- Ni2IO6 (C2, No. 5): r2SCAN+U, at 300 K with vibrations volume at 300 K with vibrations by r2SCAN+U 10.62 Å³ per atom